Compound  Symmetry  Case  Theory  Remark  Conduction-band effective mass [m₀]
WFr2I6  Fm-3m, #225  -  r²SCAN+U+rVV10  -  4.80
MgAc2GeO6  P4/mmm, #123  -  r2SCAN  -  0.48
GeSi5  P-3m1  -1% uniaxial strain along [0001]  r2SCAN  -  0.28
aluminum titanate  Pnnm, #58  -  r2SCAN  -  2.22
GeAs2S4  R-3m, #166  -  r²SCAN+rVV10  -  0.24
GaNa2I3  Immm, #71  -  WC  doubtful  0.32
Rh3Tl2NaF12  R-3m, #166  -  r2SCAN  -  3.90
Ba8Y4CuW3O24  I4/mmm  -  r2SCAN  -  0.77
Sr4Ba2Se3Te3  C2/m, #12  -  PBEsol  doubtful  0.36
Mg2Zn3S4Se  I-4m2  -  PBEsol+D3(BJ)  -  0.19
Rb2LiUBr6  Fm-3m  -  r²SCAN+U  -  2.90
Zn2CaSO6  R-3, #148  -  r2SCAN  -  0.40
BiHgNaBr3Cl3  P1, #1  -  AM05  -  1.19
BaSrSn2N4  P2221  2 + 2 superlattice  HSE06  -  0.27
CaPbP2  I-42d  -  PBEsol  doubtful: it relaxed to a cell whose proportions differ from the given one's by over 8%  0.62
C12H33F12N6NaO12Si2  P-1  -  r²SCAN+rVV10  -  8.40